Computed values

hybrid DFT (HSE06) gives an oxygen–silicon defect pair (O(P)–Si(Ga)) in zinc-blende GaP (F-43m) (remark: O_P–Si_Ga(-2) has rearranged away from the named sites) a metastable (−/2−) CTL above the VBM of 1.65 eV and a metastable (−/2−) CTL below the CBM of 0.59 eV.
r²SCAN with HSE06 band edges predicts that lithium replacing magnesium (Li(Mg)) in Al2MgO4 spinel (Fd-3m) (remark: further charges may be stable) has an unpaired-electron count n_unp at a net charge of 0 of 1 and an unpaired-electron count n_unp at a net charge of -1 of 0.00.
hybrid DFT (HSE06) gives TaLiF6(11-26) (R-3) (F termination above 2 F, from the bulk band edges) a valence band maximum below the vacuum level of 12.13 eV.
r²SCAN + SOC gives negative charge carriers (e⁻) in NbCuK2Se4 (Fddd) a maximum S²σ/τ at 300 K of 8.5 ×10¹⁰ W/(m K² s), a maximum S²σ/τ at 600 K of 15 ×10¹⁰ W/(m K² s) and a maximum S²σ/τ at 900 K of 18 ×10¹⁰ W/(m K² s).
r²SCAN with HSE06 band edges gives interstitial hydrogen (H(i)) in Mo4La3O16F (P-1) an emission FWHM at 300 K for hole capture in charge state 0 of 0.85 eV.
DFT (r2SCAN) gives V2Fe3Al3 (Immm) a vanadium 3d density of states at the Fermi energy per eV per vanadium atom of 0.54, an iron 3d density of states at the Fermi energy per eV per iron atom of 0.73 and an aluminum 3p density of states at the Fermi energy per eV per aluminum atom of 0.12.
DFT (r2SCAN) gives PtCs2 (P6_3/mmc) an ab-plane hole mass of 14 mₑ and an effective mass of holes in the c direction of 4.2 mₑ.
DFT (r2SCAN) gives Zr3Mn3Co3Si2Ge (Imm2) a formation enthalpy of -0.27 eV per atom.
DFT (r2SCAN) predicts that Bi16O25 (I-42m) has a Bader volume averaged over Bi sites of 20.0 Å3 and a Bader volume averaged over O sites of 14.5 Å3.
r²SCAN+rVV10 predicts that CuFeHf2(110) (Fm-3m) (6.7 Å film) (remark: doubtful: it includes the strain energy of another functional's geometry) has a specific surface energy of 2.23 J/m2.
vdW-DF3-opt2 gives Ga5Ge(100) (Cmmm) (11.7 Å film) (remark: doubtful: it includes the strain energy of another functional's geometry) a specific surface energy of 0.52 J/m2.
PET-OMat-S (machine-learned potential) predicts that ilmenite-type ZnGeO3 (R-3) (-1.2% biaxial strain in the (0001) plane) has an E_strain of 3.889 meV atom⁻¹ and an avg. in-plane stress (+ = tension) of -5.124 GPa.
DFT (r2SCAN) gives ZrSc3Ag3S8 (R-3m) a Bader volume averaged over Ag sites of 18.6 Å3, a Bader volume averaged over Sc sites of 10.1 Å3, a Bader volume averaged over Zr sites of 12.3 Å3 and a Bader volume averaged over S sites of 26.2 Å3.
DFT (r2SCAN) predicts that ZnSrAs2 (I4/mmm) has a real part of the dielectric function at 633 nm of 3.6 and an imaginary permittivity ε″ at 633 nm of 1.8.
PBEsol+DMFT at 600 K with U = 6.5 eV and a fixed double counting predicts that Al7NiCu6Te14 (P-4m2) (u: 6.5, double counting: fixed, bands: pbesol, kelvin: 600) has a magnetic-ion character at the poorer band edge in DMFT, set to 0 if gapless or if a wide band determines the gap of 20 %.
DFT (r2SCAN) predicts that Al2La6GeS14 (P3) (at 300 K) has a lattice thermal conductivity κ_L of an individual 100 nm crystallite along the a axis of 1.0 W m-1 K-1, an intragranular κ_lat along the b axis (grain size 100 nm) of 1.0 W m-1 K-1 and a lattice contribution to the thermal conductivity along c within one grain of size 100 nm of 1.1 W m-1 K-1.
G0W0 from HSE06 predicts that AgTlF4 (C2/c) has a lowest direct QP gap from one-shot GW starting from HSE06 of 2.84 eV and an E_g^dir − E_g (HSE06+G0W0) of 0.06 eV.
DFT (r2SCAN) predicts that CsCuScS3 (Cmcm) has a net magnetic moment μ of 0.00 μ_B/atom.
PET-MAD-S 1.6 (machine-learned potential) gives ZnCuAgSc (F-43m) (remark: without LO-TO splitting) a highest phonon wavenumber at q = 0 (without LO–TO splitting) of 232 cm⁻¹.
DFT (r2SCAN) predicts that ZnPd2MgSr2 (Ibam) has an imaginary part of the dielectric constant due to interband transitions at 3 eV of 7.3 and an imaginary part of the dielectric constant due to interband transitions at 5 eV of 2.5.
r²SCAN+rVV10 with HSE06 band edges predicts that tetragonal Pb2ZrTiO6(110) [perovskite (100)] with an orthorhombic CsPbBr3(010) overlayer has a ΔE_v (CsPbBr3 relative to Pb2ZrTiO6) of 1.69 eV and a ΔE_c (CsPbBr3 relative to Pb2ZrTiO6) of -0.107 eV.
DFT (r2SCAN) predicts that CoCu7 (Fm-3m) has a formation enthalpy of 0.07 eV per atom.
DFT (r2SCAN) gives GeSi7C2 (R3m) (at 6 GPa) (remark: without LO-TO splitting) a highest phonon wavenumber at q = 0 (without LO–TO splitting) of 791 cm⁻¹.
DFT (r2SCAN) predicts that BiTi (P6_3/mmc) has a Ti 3d orbital occupancy per atom of 2.9, a centre of gravity of the occupied Ti 3d states with respect to the Fermi energy of -1.63 eV, a Bi 6s orbital occupancy per atom of 1.7, a centre of gravity of the occupied Bi 6s states with respect to the Fermi energy of -11.31 eV, a Bi 6p orbital occupancy per atom of 3.8 and a centre of gravity of the occupied Bi 6p states with respect to the Fermi energy of -2.93 eV.